Calculations on niobium replacing aluminum (site 3 of 3) in Al4CO4 in Cmc21 (doped with 4.17% niobium) with TM (remark: doubtful: differences from other cells or methods may come from unequal k-meshes, smearings or other settings) yield a max. atomic spin moment ms of 1.215 μB.
With r2SCAN, we obtain for ZrNi4Zn in F-43m a reflection dip wavelength λ_dip of 510 nm and a reflectivity at the dip wavelength of 46 %.
With TM, we obtain for Rb2TlTaSe4 in I-42m a conduction-band effective mass of 1.01 m_e.
Calculations on La3Zr on amorphous Al2O3 with r2SCAN (remark: a learned potential made the glass; this method failed a lab check: effective work function on HfO₂) yield a gate electrode EWF of 3.383 eV.